Crystal, Symmetry, Functional, Result
Tl2Sn3O7, P-1, DFT (r2SCAN), unit cell volume 417.4 Å³; number of atoms in the cell 24; volume per atom 17.39 Å³
Mg7SiN6, Ibam, MACE-MPA-0+D3(BJ) (machine-learned potential), unit cell volume (56 atoms) 622.5 Å³; volume per atom 11.12 Å³